Calculated properties

When ScGaTe2Se in P2_1/c is calculated with r2SCAN+rVV10, the average volume per atom is 29.2 Å³ per atom.
When Y4N2Te3 in C2/m is calculated with r2SCAN+rVV10, the average volume per atom is 26.0 Å³ per atom.